{"formula": "monoclinic Co2NpBr8", "sg": "C2/m", "xc": "r²SCAN+U+rVV10", "energy above the ground-state hull [meV atom⁻¹]": 88, "volumetric mass density [g cm⁻³]": 4.80, "formation energy with SOC [eV per atom]": -1.004}
{"formula": "orthorhombic VSb2O5", "sg": "Pnma", "xc": "r²SCAN+U", "magnitude of e²qQ/h at the Sb site [MHz]": 489, "highest NQR transition frequency for Sb [MHz]": 145}
{"formula": "metamunirite (sodium trioxovanadate(V))", "case": "positive charge carriers (holes)", "xc": "r²SCAN+SOC", "remark": "The holes are so heavy that they may hop rather than move in bands, which the calculation assumes", "S (600 K, doping 1e+18 cm⁻³) [uV/K]": 898, "S (600 K, doping 1e+19 cm⁻³) [uV/K]": 700, "S (600 K, doping 1e+20 cm⁻³) [uV/K]": 501, "S (600 K, doping 1e+21 cm⁻³) [uV/K]": 303}
{"formula": "Sc6RuPd5", "sg": "Cmmm", "xc": "r2SCAN meta-GGA", "Sc 3d projected DOS at the Fermi level (states/eV per Sc atom)": 0.57, "Ru 4d projected DOS at the Fermi level (states/eV per Ru atom)": 0.48, "Pd 4d projected DOS at the Fermi level (states/eV per Pd atom)": 0.21}
{"formula": "LiInMo2O8", "sg": "C2/c", "xc": "r2SCAN meta-GGA", "electron occupation of the 2p subshell per oxygen atom": 4.8, "normalized first moment of the occupied O 2p projected density of states about the VBM [eV]": -2.13}
{"formula": "tetragonal Ca3YMg4", "sg": "P4/mmm", "xc": "r2SCAN meta-GGA", "elastic constant C11 [GPa]": 41.5, "elastic constant C12 [GPa]": 25.0, "elastic constant C13 [GPa]": 24.6, "elastic constant C33 [GPa]": 39.8, "elastic constant C44 [GPa]": 31.1, "elastic constant C66 [GPa]": 33.4}
{"formula": "orthorhombic BaCaZnSb2", "sg": "Cmc21", "xc": "DD-r²SCANH", "calculated largest energy gap near the Fermi level [eV]": 0.745, "calculated energy of the lowest unoccupied state relative to the highest occupied state [eV]": 0.745}
{"formula": "Y3Al", "sg": "P63/mmc", "xc": "r2SCAN meta-GGA", "mean Bader basin volume V_Bader of Y [Å³]": 22.6, "mean Bader basin volume V_Bader of Al [Å³]": 40.2}
{"formula": "orthorhombic ruthenium monosilicide", "sg": "Pmmn", "xc": "MACE-MPA-0 (machine-learned potential)", "remark": "doubtful: it relaxed to a cell whose proportions differ from the given one's by over 8%", "heat of formation [eV per atom]": -0.46, "measured": "RuSi (phase not stated): formation enthalpy = -67 kJ/mol, or -0.347 eV/atom (298 K)"}
{"formula": "tetragonal Ba4Fe3MoO12", "sg": "P4/mmm", "xc": "HSE06 hybrid DFT", "largest absolute integrated magnetization in any Fe atomic sphere [Bohr magnetons]": 4.05, "largest absolute integrated magnetization in any O atomic sphere [Bohr magnetons]": 0.12}
{"formula": "TiNbFe2Ru2Sn2", "sg": "P-4m2", "case": "double counting: fixed, bands: pbesol, kelvin: 600", "xc": "PBEsol+DMFT at 600 K with a fixed double counting, paramagnetic", "paramagnetic DMFT band gap [eV]": 0.0, "effective mass enhancement from dynamical mean-field theory": 2.00, "electronic specific heat coefficient γ per formula unit from dynamical mean-field theory [mJ/(mol K²)]": 33.9, "largest long-lived local moment of the paramagnet along a single axis from dynamical mean-field theory [Bohr magnetons]": 0.80, "maximum instantaneous local moment along a single axis (DMFT) [Bohr magnetons]": 1.88}
{"formula": "triclinic NaNd(SO4)2", "sg": "P-1", "xc": "r²SCAN shifted to the HSE06 gap", "long-wavelength refractive index": 1.65, "high-frequency dielectric constant": 2.72, "refractive index at 589 nm": 1.66, "double refraction at long wavelengths": 0.042, "birefringence Δn at 589 nm": 0.044, "Abbe value": 73}
{"formula": "orthorhombic indium monosulfide", "sg": "Pnnm", "xc": "HSE06 hybrid DFT", "magnetic moment per atom [μB per atom]": 0.00}
{"formula": "rhombohedral HgGa2Se2", "sg": "R-3m", "case": "n-type carriers", "xc": "HSE06+SOC", "(S²σ/τ)_max at T = 300 K [×10¹⁰ W/(m K² s)]": 9.5, "(S²σ/τ)_max at T = 600 K [×10¹⁰ W/(m K² s)]": 36, "(S²σ/τ)_max at T = 900 K [×10¹⁰ W/(m K² s)]": 74}
{"formula": "hexagonal Ti2Ge", "sg": "P-62m", "xc": "r2SCAN meta-GGA", "mean atomic volume [A^3/atom]": 16.2}
{"formula": "double perovskite Sr2CaUO6", "xc": "r2SCAN meta-GGA", "effective mass of holes in the b direction [m_0]": 2.6, "effective mass of holes in a direction inclined at 13° to [10−1] [m_0]": 2.9, "effective mass of holes in a direction inclined at 22° to [101] [m_0]": 4.8}
{"formula": "triclinic AmVSiO5", "sg": "P-1", "xc": "r²SCAN+U", "magnetic moment per atom [μB per atom]": 0.00}
{"formula": "monoclinic Tl2AgAl3Si3O12", "sg": "Cc", "xc": "r2SCAN meta-GGA", "volumetric mass density [g cm⁻³]": 3.91, "decomposition energy ΔEd (compound minus competing phases) [meV atom⁻¹]": 41, "E_coh per atom [eV per atom]": 5.76}
{"formula": "La4Co3Al16", "sg": "P4/mmm", "xc": "r2SCAN meta-GGA", "ε2 at 3 eV excluding the intraband (Drude) term": 21, "ε2 at 5 eV excluding the intraband (Drude) term": 7.7}
{"formula": "monoclinic In5GaAs2Sb4", "sg": "Cm", "case": "Ti_{In} (site 2 of 5), on 1 of 15 sublattice sites", "xc": "AM05", "remark": "doubtful: the moment doesn't fit the electron count, so bands are partly filled on this k-mesh", "calculated energy of the lowest unoccupied state relative to the highest occupied state [eV]": 0.000}
{"formula": "monoclinic In3Ga4SbAs6", "sg": "Cm", "case": "+1% biaxial strain parallel to (001)", "xc": "optB88-vdW", "calculated band gap [eV]": 0.00}
{"formula": "SiS2 (010)/SrMoO4 (001)", "xc": "r²SCAN+rVV10", "work of interfacial separation [J/m^2]": 0.39, "shortest interfacial contact distance [Å]": 3.10, "dipole-induced potential shift at the interface [eV]": -0.42}
{"formula": "rhombohedral Na2SrPbF6", "sg": "R3", "xc": "HSE06 hybrid DFT", "calculated band gap [eV]": 6.16}
{"formula": "orthorhombic AgAs", "sg": "P212121", "xc": "r2SCAN meta-GGA", "electron occupation of the 4d subshell per silver atom": 9.8, "band center ε_4d − EF of occupied Ag states [eV]": -4.74, "electron occupation of the 4s subshell per arsenic atom": 1.7, "band center ε_4s − EF of occupied As states [eV]": -11.12, "electron occupation of the 4p subshell per arsenic atom": 3.6, "band center ε_4p − EF of occupied As states [eV]": -3.53}
{"formula": "BaPd2SnSb", "sg": "P21/m", "case": "(10-1) surface", "xc": "r2SCAN meta-GGA", "remark": "perhaps lowered by a distortion", "γ_surf [J/m^2]": 0.82}
{"formula": "AgNiPuO6", "sg": "P-31c", "xc": "r²SCAN+U", "⟨q_Bader⟩(Ag) [e]": 1.27, "⟨q_Bader⟩(Ni) [e]": 1.39, "⟨q_Bader⟩(Pu) [e]": 2.73, "⟨q_Bader⟩(O) [e]": -0.90}
{"formula": "orthorhombic TiIr2Al8", "sg": "Immm", "xc": "r2SCAN meta-GGA", "mean atomic volume [A^3/atom]": 15.3}
{"formula": "orthorhombic Rb2Mg3GeP4", "sg": "C222", "case": "C_{P}, on 1 of 16 sublattice sites", "xc": "GGA-PBEsol", "substitutional energy [eV]": 3.58}
{"formula": "rhombohedral MnP2S6", "sg": "R3", "xc": "r²SCAN+SOC", "spin-only magnetisation [T]": 0.19}
{"formula": "tetragonal MgZnSiTe4", "sg": "I-4", "xc": "r2SCAN meta-GGA", "mean atomic volume [A^3/atom]": 31.4}
{"formula": "orthorhombic rubidium triborate", "sg": "P212121", "xc": "r2SCAN meta-GGA", "elastic constant C44 [GPa]": 39.8, "elastic constant C55 [GPa]": 24.6, "elastic constant C66 [GPa]": 16.9}
{"formula": "CdBeTe2", "sg": "Pna21", "xc": "r²SCAN+rVV10", "vibrational contribution to the free energy at 50 K [meV atom⁻¹]": 33, "vibrational contribution to the free energy at 100 K [meV atom⁻¹]": 28, "vibrational contribution to the free energy at 200 K [meV atom⁻¹]": 5, "vibrational contribution to the free energy at 298 K [meV atom⁻¹]": -28, "vibrational contribution to the free energy at 600 K [meV atom⁻¹]": -172, "vibrational contribution to the free energy at 1000 K [meV atom⁻¹]": -421}